Calculated properties

| formula | symmetry | functional | remark | result |
|---|---|---|---|---|
| Li2Ni3AlO6 | C2, monoclinic | r2SCAN+U | - | unit cell volume 205.7 Å³; number of atoms in the cell 24; volume per atom 8.570 Å³ |
| CoMoSeO6 | P21212, orthorhombic | r2SCAN+U+rVV10 | - | unit cell volume 219.2 Å³; number of atoms in the cell 18 |
| Y3In2Ga3O12 | Ia-3d | HSE | - | volume of the unit cell (160 atoms) 1989 Å³; volume per atom 12.43 Å³ |
| SnPb3STe3 | P3m1 | TM | doubtful: the cell isn't fully relaxed | unit-cell volume (8 atoms) 313.6 Å³ |